crystal	symmetry	functional	remark	result
monoclinic PrTa3O9	P21/m, no. 11	r2SCAN	4f moments left out	net magnetic moment 0.00 μB/formula unit
trigonal PbVCSn	P3m1, no. 156	r2SCAN	another spin order may be lower	magnetic moment 2.53 μB/formula unit
cubic CoCuAl	F-43m, no. 216	PBEsol	-	total magnetic moment 0.00 μB/formula unit
tetragonal Rh2PtAl4	P4/mmm, no. 123	PBE	-	magnetic moment 0.00 μB per formula unit
triclinic Cr3(P2O7)2	P-1, no. 2	r²SCAN+U	the magnetic order is undecided	net moment 2.00 μB per formula unit
AgMnBr3	C2/m	PBEsol	other calculations of this phase find no net moment	magnetic moment per formula unit 5.0 μB
monoclinic Sc3O5	C2/c, no. 15	r2SCAN	-	total magnetic moment 0.00 μB/formula unit
cubic Ti8C3N4	P4332, no. 212	r2SCAN	-	total spin moment 0.00 μB/formula unit
Bi6TaO12	R-3	r2SCAN	-	net magnetic moment 0.00 μB/formula unit
tetragonal Lu3Sb2Te3	I4/mmm, no. 139	r²SCAN+rVV10	-	total spin moment 0.00 μB per formula unit
orthorhombic Tm2BeB3C2	Amm2, no. 38	r2SCAN	4f moments left out	net magnetic moment 0.00 μB/formula unit
trigonal Cs2MgCdH6	P-3m1, no. 164	PBE0	-	net magnetic moment 0.00 μB/formula unit